Simulation summary

According to PBE, half-Heusler NiTiSi has a conventional cell volume (12 atoms) of 173.3 Å³.
At the r²SCAN level, rhombohedral CdCePN in R-3m shows a conventional cell volume (hexagonal axes) of 458.9 Å³ and a number of atoms in the cell of 24.
According to r2SCAN+D4, triclinic GaGe2Br7 in P-1 has a conventional cell volume (20 atoms) of 651.6 Å³ and a volume per atom of 32.58 Å³.
According to PBEsol, CrPd2Ag in P4/mmm has a conventional cell volume of 59.15 Å³ and a number of formula units Z of 1.
At the MACE-MPA-0 (machine-learned potential) level, orthorhombic Al9NbTaMo in Fmm2 shows a conventional cell volume (48 atoms) of 727.5 Å³.
At the r²SCAN level, trigonal Ir2Cu in P-3m1 shows a conventional cell volume (3 atoms) of 40.47 Å³.
At the r²SCAN level, tetragonal FeNaAs in P4/nmm shows a conventional cell volume (6 atoms) of 113.2 Å³.
According to PBE, CaOsS3 in Pm-3m has a conventional cell volume of 104.9 Å³ and a number of formula units Z of 1.
According to r²SCAN, Ni7Si3 in C2/m has a conventional cell volume of 211.8 Å³ and a number of formula units Z of 2.
At the r²SCAN level, orthorhombic Pd4Ni2P3 in Amm2 shows a conventional cell volume of 238.1 Å³ and a number of atoms in the cell of 18.
At the PBEsol level, cubic Ga2CuCo3Ti2 in Pn-3m shows a conventional cell volume (16 atoms) of 194.9 Å³ and a volume per atom of 12.18 Å³.
According to r2SCAN+rVV10, SrBi2 in Cmcm has a conventional cell volume (Z = 4) of 399.4 Å³.
At the PET-MAD-S 1.6 (machine-learned potential) level, 4H-Si in P6_3/mmc shows a conventional cell volume (8 atoms) of 161.5 Å³.
According to r2SCAN+rVV10, LiIn3As2Te2 in P-4m2 has a conventional cell volume of 241.3 Å³ and a number of formula units Z of 1.
According to PBEsol, rhombohedral CaGeO3 in R-3 has a conventional cell volume (hexagonal axes, Z = 6) of 347.7 Å³.
At the HSE06 level, tetragonal Al4W2La in I4/mmm shows a conventional cell volume of 250.4 Å³ and a number of formula units Z of 2.
At the MACE-MPA-0 (machine-learned potential) level, CsCl-type RhY shows a conventional cell volume of 40.70 Å³, a number of formula units Z of 1 and a volume per atom of 20.35 Å³.
At the PBE+D3 level, zinc-blende GaSb in F-43m shows a conventional cell volume of 239.3 Å³ and a number of formula units Z of 4.
At the EAM (force field) level, hexagonal Al5Mo in P6_322 shows a conventional cell volume of 204.5 Å³, a number of atoms in the cell of 12 and a volume per atom of 17.04 Å³.
At the r²SCAN level, orthorhombic In8AgCr in Cmcm shows a conventional cell volume (Z = 8) of 1926 Å³ and a volume per atom of 24.07 Å³.
According to PBEsol, monoclinic NbZrTi2Si8 in Cm has a conventional cell volume of 352.1 Å³ and a number of atoms in the cell of 24.
According to r²SCAN, rhombohedral Zr2HfSrN4 in R3m has a conventional cell volume (hexagonal axes, 24 atoms) of 314.2 Å³.
At the PBEsol level, beta-BaZn2As2 in I4/mmm shows a conventional cell volume of 222.0 Å³ and a number of formula units Z of 2.
At the r²SCAN level, Sr3Hf2TiO9 in P4/mmm shows a conventional cell volume (Z = 1) of 198.9 Å³.